First-principles data

crystal  space group  method  result
HfTi8  I4/mmm  r2SCAN  unit cell volume 322.6 Å³; number of formula units Z 2
Sn2CTe2  I4/mmm  rev-vdW-DF2  cell volume V (10 atoms) 232.0 Å³; volume per atom 23.20 Å³
Sm3Co2Sn7  Cmmm  PBE  volume of the conventional unit cell 572.9 Å³; number of formula units Z 2
CsNbB2O6  Pmn21  HSE06  unit-cell volume (20 atoms) 298.0 Å³
Sr2Bi  I4/mmm  PBEsol  volume of the conventional unit cell 452.8 Å³; number of formula units Z 4
Fe3NiB2  Fmm2  PET-OMat-S (machine-learned potential)  unit cell volume 215.9 Å³; number of atoms in the cell 24
NiCoAl2  P4/mmm  PBE  cell volume V 47.59 Å³; number of atoms in the cell 4
LaRuBeZn  Pmma  r²SCAN+rVV10  cell volume (8 atoms) 144.6 Å³; volume per atom 18.07 Å³
Ca4TiSiO8  Cmmm  rigid-ion Morse (force field)  cell volume (Z = 2) 326.9 Å³
InCuGeS3  Ama2  r2SCAN  unit cell volume (Z = 4) 478.8 Å³
La2Cu5Ga3  Ibam  r2SCAN  unit cell volume (40 atoms) 720.8 Å³; volume per atom 18.02 Å³
LaScNb2O8  C2  LDA  conventional cell volume (Z = 2) 283.9 Å³; volume per atom 11.83 Å³
YScInN3  Cmcm  SevenNet-0+D3(BJ) (machine-learned potential)  conventional cell volume 310.3 Å³; number of formula units Z 4
BaPb2Sn3O9  P4/mmm  PBE  unit cell volume (15 atoms) 212.1 Å³
Zn2SeTe  P-4m2  PBEsol+D3(BJ)  cell volume 96.77 Å³; number of formula units Z 1; volume per atom 24.19 Å³
KCd2Zn2As3  R-3m  r2SCAN  cell volume V (hexagonal axes) 588.3 Å³; number of atoms in the cell 24; volume per atom 24.51 Å³
Sn2Si2CGe3  Pm  PBEsol  unit cell volume (8 atoms) 170.5 Å³; volume per atom 21.31 Å³
Si2BP  I-42d  r²SCAN+rVV10  unit cell volume 242.1 Å³; number of atoms in the cell 16; volume per atom 15.13 Å³
BaSrScTiO6  F-43m  HSE06  unit-cell volume (40 atoms) 526.0 Å³
Pd2RhAl3  P-3m1  TM  unit cell volume 82.83 Å³; number of atoms in the cell 6
Pb3CrO6  Cmc2_1  r2SCAN  cell volume (40 atoms) 693.6 Å³
Pt4Fe4Ga  I4/mmm  PBEsol  cell volume V 240.5 Å³; number of formula units Z 2
MgV2O6  P-31m  SevenNet-l3i5 (machine-learned potential)  unit cell volume (Z = 1) 96.11 Å³
CoP2  Pa-3  r2SCAN  unit cell volume (12 atoms) 158.8 Å³; volume per atom 13.23 Å³
Ti3PtBe3Si2  P-62m  r2SCAN  volume of the unit cell 116.5 Å³; number of atoms in the cell 9; volume per atom 12.95 Å³
LaAu2Si2  I4/mmm  MACE-MPA-0 (machine-learned potential)  unit cell volume 199.9 Å³; number of formula units Z 2
ScPO4  P2_1/c  r²SCAN+D3(BJ)  cell volume 109.7 Å³; number of formula units Z 2; volume per atom 9.141 Å³
V2TaNbC4  Pmmm  r²SCAN+SOC  unit cell volume 81.58 Å³; number of formula units Z 1
EuSe2  I4/mcm  revPBE  conventional cell volume (12 atoms) 325.1 Å³; volume per atom 27.09 Å³
ScHfTaO6  Cc  PBE  volume of the unit cell (Z = 4) 497.5 Å³
YbZnIn  P6_3/mmc  r2SCAN  unit-cell volume (Z = 2) 136.0 Å³
Ga4AlP4As  Cm  PET-OMat-S+D3(BJ) (machine-learned potential)  unit-cell volume 413.7 Å³; number of formula units Z 2